At the r²SCAN level, P2Se2O9 (Cc) shows a maximum e31,f of 1.59 C/m² and an energy-harvesting figure of merit FOM_max of 11.2 GPa.
According to r²SCAN+rVV10 and r²SCAN, Ba₂GeS₅ (Cm) has a maximum e31,f of 0.68 C/m² and an energy-harvesting figure of merit FOM_max of 4.2 GPa.